crystal & symmetry & theory & result \\
\hline
calcite (calcium carbonate) & - & PBE+U & unit cell volume (hexagonal axes, 30 atoms) 380.1 Å³ \\
CuHfSn & F-43m & HISS+SOC & unit cell volume 232.7 Å³; number of atoms in the cell 12; volume per atom 19.39 Å³ \\
C2H4N2S2 & P21/c & r2SCAN+D4 & unit cell volume (20 atoms) 245.4 Å³ \\
C6MoSi2Ta2W & Cm & BEEF-vdW & unit cell volume 300.7 Å³; number of formula units Z 2 \\
Bi2F4Hg4O4Ta & P-1 & r2SCAN+rVV10 & unit cell volume 484.8 Å³; number of atoms in the cell 30 \\
Ag37Pb2 & P-3 & r2SCAN & unit cell volume 704.3 Å³; number of atoms in the cell 39; volume per atom 18.06 Å³ \\
LaPt2Y & Amm2 & PET-OMAD-S (machine-learned potential) & unit cell volume (Z = 2) 183.9 Å³ \\
Zr3Cu3O & Fd-3m & r2SCAN & unit cell volume 1656 Å³; number of atoms in the cell 112 \\
BGaNP & P3m1 & LAK & unit cell volume (Z = 1) 48.43 Å³ \\
CaIn2I2Br2 & C2/m & r2SCAN+rVV10 & unit cell volume (14 atoms) 518.8 Å³ \\
AlBi3O6 & R3 & SevenNet-l3i5 (machine-learned potential) & unit cell volume (hexagonal axes, 30 atoms) 434.7 Å³ \\
Ta4VMo & P4/mmm & r2SCAN & unit cell volume (Z = 1) 101.7 Å³ \\
H6NaRh2 & P-6m2 & r2SCAN & unit cell volume 108.4 Å³; number of atoms in the cell 9 \\
ZnGeN2 (zinc germanium dinitride) & P21/c & PBE & unit cell volume 197.9 Å³; number of formula units Z 4 \\
O4TaV & Cmmm & CHGNet 0.3.0 (machine-learned potential) & unit cell volume 138.6 Å³; number of formula units Z 2 \\
Hf2NiSi2 & C2/m & PET-OMat-S (machine-learned potential) & unit cell volume 312.6 Å³; number of atoms in the cell 20 \\
CNNb2Zr2 & P4mm & PET-MAD-S 1.6 (machine-learned potential) & unit cell volume 91.41 Å³; number of atoms in the cell 6 \\
Ge2Se3TeY6 & C2 & SevenNet-l3i5 (machine-learned potential) & unit cell volume (24 atoms) 618.8 Å³ \\
HfS2 (hafnium disulphide) & Fd-3m & rev-vdW-DF2 & unit cell volume 1073 Å³; number of atoms in the cell 48 \\
CoCrCs2Se4 & Fddd & r2SCAN+rVV10 & unit cell volume 2038 Å³; number of atoms in the cell 64 \\
LiBC & P63/mmc & r2SCAN & unit cell volume 45.54 Å³; number of formula units Z 2 \\
Ni4ScZn & F-43m & r2SCAN & unit cell volume 298.9 Å³; number of atoms in the cell 24 \\
HfO6SnSrTi & F-43m & MACE-MPA-0 (machine-learned potential) & unit cell volume (40 atoms) 529.1 Å³; volume per atom 13.23 Å³ \\
Cs3F6Ru & C2/m & r2SCAN & unit cell volume (20 atoms) 431.0 Å³ \\